According to DFT-r2SCAN, ZrTiZnN (space group Cmcm) has an electrons per atom (filled shells, Zr 4d) of 3.2, a band centre from the Fermi level (filled shells, Zr 4d) of -2.35 eV, an electrons per atom (filled shells, Ti 3d) of 2.7, a band centre from the Fermi level (filled shells, Ti 3d) of -2.74 eV, an electrons per atom (filled shells, Zn 3d) of 9.9 and a band centre from the Fermi level (filled shells, Zn 3d) of -7.30 eV.
At the DFT-r2SCAN level, Am3CmZr4O14 (space group R-3m) shows an electrons per atom (filled shells, Cm 5f) of 7.1, a band centre from the valence band top (filled shells, Cm 5f) of -2.36 eV, an electrons per atom (filled shells, Zr 4d) of 1.7, a band centre from the valence band top (filled shells, Zr 4d) of -5.04 eV, an electrons per atom (filled shells, O 2p) of 4.9 and a band centre from the valence band top (filled shells, O 2p) of -4.04 eV.
At the DFT-r2SCAN level, NiRh2Zn3 (space group P-3m1) shows an electrons per atom (filled shells, Ni 3d) of 9.0, a band centre from the Fermi level (filled shells, Ni 3d) of -1.35 eV, an electrons per atom (filled shells, Rh 4d) of 8.8, a band centre from the Fermi level (filled shells, Rh 4d) of -2.15 eV, an electrons per atom (filled shells, Zn 3d) of 10 and a band centre from the Fermi level (filled shells, Zn 3d) of -6.92 eV.
According to DFT-r2SCAN, LaErS3 (space group Pnma) has an electrons per atom (filled shells, La 5d) of 1.7, an electrons per atom (filled shells, La 4f) of 0.2, a band centre from the valence band top (filled shells, La 4f) of -1.61 eV, an electrons per atom (filled shells, Er 5d) of 1.8, an electrons per atom (filled shells, S 3p) of 4.7 and a band centre from the valence band top (filled shells, S 3p) of -2.06 eV.
According to r²SCAN+rVV10, La4CBi2 (space group P21/m) has an electrons per atom (filled shells, La 5d) of 2.0, an electrons per atom (filled shells, La 4f) of 0.2, a band centre from the Fermi level (filled shells, La 4f) of -1.83 eV, an electrons per atom (filled shells, C 2p) of 2.9, a band centre from the Fermi level (filled shells, C 2p) of -2.25 eV and an electrons per atom (filled shells, Bi 6s) of 1.6.
At the r²SCAN+rVV10 level, K3Na2TlCl6 (space group C2/m) shows an electrons per atom (filled shells, K 3p) of 6.0, a band centre from the valence band top (filled shells, K 3p) of -12.03 eV, an electrons per atom (filled shells, Tl 6s) of 1.9, a band centre from the valence band top (filled shells, Tl 6s) of -2.93 eV, an electrons per atom (filled shells, Tl 6p) of 0.8 and an electrons per atom (filled shells, Cl 3p) of 5.7.
According to r²SCAN+U+rVV10, Rb2LiVI6 (space group C2/m) has an electrons per atom (filled shells, Rb 4p) of 6.0, a band centre from the valence band top (filled shells, Rb 4p) of -10.07 eV, an electrons per atom (filled shells, V 3d) of 3.5, a band centre from the valence band top (filled shells, V 3d) of -1.81 eV, an electrons per atom (filled shells, I 5p) of 5.5 and a band centre from the valence band top (filled shells, I 5p) of -1.52 eV.
According to DFT-r2SCAN, Rb6PbF12 (space group R-3) has an electrons per atom (filled shells, F 2p) of 5.6 and a band centre from the Fermi level (filled shells, F 2p) of -2.29 eV.
At the DFT-r2SCAN level, Ba3ZnRuIrO9 (space group P-3m1) shows an electrons per atom (filled shells, Ir 5d) of 6.4, a band centre from the valence band top (filled shells, Ir 5d) of -4.66 eV, an electrons per atom (filled shells, O 2p) of 5.0 and a band centre from the valence band top (filled shells, O 2p) of -3.73 eV.
According to r²SCAN+U, InNpVCl6 (space group P-31c) has an electrons per atom (filled shells, In 5s) of 2.0, a band centre from the valence band top (filled shells, In 5s) of -2.53 eV, an electrons per atom (filled shells, In 5p) of 0.6, an electrons per atom (filled shells, Np 6d) of 1.6, an electrons per atom (filled shells, Np 5f) of 4.2 and a band centre from the valence band top (filled shells, Np 5f) of -0.46 eV.
According to r²SCAN+rVV10, Ba2CuAgP2 (space group P-6m2) has an electrons per atom (filled shells, P 3p) of 4.7 and a band centre from the Fermi level (filled shells, P 3p) of -2.72 eV.
According to DFT-r2SCAN, RuIn4 (space group Im-3m) has an electrons per atom (filled shells, Ru 4d) of 7.5, a band centre from the Fermi level (filled shells, Ru 4d) of -2.76 eV, an electrons per atom (filled shells, In 5s) of 1.1, a band centre from the Fermi level (filled shells, In 5s) of -6.11 eV, an electrons per atom (filled shells, In 5p) of 1.9 and a band centre from the Fermi level (filled shells, In 5p) of -3.54 eV.